DFT results

La$_5$Nb$_2$O$_{12}$ (space group C2/m) / DFT (r2SCAN) / shortest Nb–O distance 1.96 Å / shortest La–O distance 2.42 Å
Rb3La2PuS6 (space group C2/m) / r2SCAN+rVV10 / shortest Pu–S distance 2.83 Å / shortest La–S distance 2.90 Å / shortest Rb–S distance 3.33 Å